{"compound": "Sr₅Ta₂O₁₀", "space_group": "No. 4", "method": "r²SCANh", "εs": 16}
{"compound": "TlInCd2F4Cl2", "space_group": "I4mm", "system": "at 1 GPa", "method": "DFT (r2SCAN)", "εs": 23}